Computed values

- Ba2STe (space group R-3m): PET-OMat-S (machine-learned potential) unit cell volume (hexagonal axes) 464.8 Å³, number of atoms in the cell 12
- Bi2O3 (space group P-421c): DFT (r2SCAN) unit cell volume 347.3 Å³, number of formula units Z 4, volume per atom 17.37 Å³
- BiUSe4 (space group C2/m): r2SCAN+rVV10 unit cell volume 363.5 Å³, number of atoms in the cell 12
- CaBe2Cl6 (space group Cm): r2SCAN+rVV10 unit cell volume 484.2 Å³, number of formula units Z 2
- CoSc2VN4 (space group P-1): hybrid DFT (HSE06) unit cell volume (Z = 2) 164.3 Å³
- Y8BiSb3S6 (space group P-6m2): DFT-PBEsol unit cell volume 479.3 Å³, number of atoms in the cell 18, volume per atom 26.63 Å³
- L12 NbCo3: MS2 unit cell volume (Z = 1) 46.81 Å³
- TaNbC2 (space group P-6m2): SevenNet-l3i5 (machine-learned potential) unit cell volume 46.88 Å³, number of formula units Z 1